DFT results

SrTi7Ta8C16 (P-1) by DFT-PBEsol → cell volume 347.5 Å³, number of formula units Z 1, volume per atom 10.86 Å³
In8P7As (R3) by GFN1-xTB (tight binding) → cell volume (hexagonal axes, 48 atoms) 1143 Å³
NaCo2O4 (Pmm2) by r²SCAN+U → cell volume 150.4 Å³, number of atoms in the cell 14
Li2InGaSe4 (I-42m) by DFT-r2SCAN → cell volume 392.5 Å³, number of atoms in the cell 16, volume per atom 24.53 Å³
Li8CeC (I4/mmm) by DFT-r2SCAN → cell volume 404.8 Å³, number of atoms in the cell 20, volume per atom 20.24 Å³
HfWO4 (Pc) by MACE-MPA-0 (machine-learned potential) → cell volume 140.8 Å³, number of atoms in the cell 12
Pd7In5 (C2/m) by DFT-r2SCAN → cell volume 407.8 Å³, number of atoms in the cell 24
Hf2CN (Pmmn) by DFT (LDA) → cell volume (8 atoms) 92.64 Å³
hexagonal Pd2Ge by LAK → cell volume (9 atoms) 144.0 Å³
Zn2SeTe (P3m1) by DFT-PBEsol → cell volume 100.6 Å³, number of atoms in the cell 4
scandium aluminate (R3) by SevenNet-l3i5 (machine-learned potential) → cell volume (hexagonal axes, Z = 6) 319.2 Å³
CaCo2SiPb (I4mm) by DFT-r2SCAN → cell volume 178.7 Å³, number of atoms in the cell 10